compound  space group  system  method  result
GaCu2LiS4  I-4, No. 82  -  r2SCAN meta-GGA  lowest plasma energy Ep over electric-field directions 2.68 eV; median-to-maximum ratio of the plasma frequencies along the three principal axes 0.87; fraction of incident solar radiation absorbed by a flat surface 64 %; daylight transmittance at a film thickness of 200 nm 13 %; −ε′/ε″ (555 nm) 0.00; reflectivity R(λ = 555 nm) 6 %
Ca4BiSb3  Pm-3m  -  r2SCAN meta-GGA  lowest plasma energy Ep over electric-field directions 3.66 eV; median-to-maximum ratio of the plasma frequencies along the three principal axes 1; fraction of incident solar radiation absorbed by a flat surface 54 %; daylight transmittance at a film thickness of 10 nm 75 %; −ε′/ε″ (633 nm) 1.52; reflectivity R(λ = 633 nm) 66 %
MnP-type nickel monosilicide  Pnma, No. 62  wavelength: 555, thickness: 10  DFT (PBEsol)  lowest plasma energy Ep over electric-field directions 4.88 eV; median-to-maximum ratio of the plasma frequencies along the three principal axes 0.97; reflectivity R(λ = 555 nm) 54 %; −ε′/ε″ (555 nm) 0.00; L* 78; redness (a*) -3
Zn2MgBi3O8  P-1, No. 2  -  r2SCAN meta-GGA  lowest plasma energy Ep over electric-field directions 0.86 eV; median-to-maximum ratio of the plasma frequencies along the three principal axes 0.85; fraction of incident solar radiation absorbed by a flat surface 83 %; daylight transmittance at a film thickness of 10 nm 79 %; −ε′/ε″ (633 nm) 0.00; reflectivity R(λ = 633 nm) 16 %
Rb3Cu5Se5  Imm2  -  r²SCAN+rVV10  lowest plasma energy Ep over electric-field directions 0.47 eV; median-to-maximum ratio of the plasma frequencies along the three principal axes 0.18; fraction of incident solar radiation absorbed by a flat surface 76 %; daylight transmittance at a film thickness of 10 nm 84 %; −ε′/ε″ (633 nm) 0.00; reflectivity R(λ = 633 nm) 14 %
half-Heusler SnAuMg  F-43m, No. 216  wavelength: 633, thickness: 10  DFT (PBEsol)  lowest plasma energy Ep over electric-field directions 6.63 eV; median-to-maximum ratio of the plasma frequencies along the three principal axes 1; hyperbolic window width ΔE 0.00 eV; difference in reflectivity between polarization directions at a wavelength of 633 nm 0 points
Nb3BaO8  Amm2, No. 38  -  r2SCAN meta-GGA  lowest plasma energy Ep over electric-field directions 0.95 eV; median-to-maximum ratio of the plasma frequencies along the three principal axes 0.94; fraction of incident solar radiation absorbed by a flat surface 71 %; daylight transmittance at a film thickness of 10 nm 94 %; −ε′/ε″ (633 nm) 0.00; reflectivity R(λ = 633 nm) 8 %
Cu3K2Se3  P6_3/mcm, No. 193  -  r²SCAN+rVV10  lowest plasma energy Ep over electric-field directions 0.05 eV; median-to-maximum ratio of the plasma frequencies along the three principal axes 1; fraction of incident solar radiation absorbed by a flat surface 64 %; daylight transmittance at a film thickness of 10 nm 96 %; −ε′/ε″ (633 nm) 0.00; reflectivity R(λ = 633 nm) 4 %
ZnCuSe2  P-4m2, No. 115  -  r2SCAN meta-GGA  lowest plasma energy Ep over electric-field directions 0.48 eV; median-to-maximum ratio of the plasma frequencies along the three principal axes 1; fraction of incident solar radiation absorbed by a flat surface 57 %; daylight transmittance at a film thickness of 10 nm 90 %; −ε′/ε″ (633 nm) 0.00; reflectivity R(λ = 633 nm) 13 %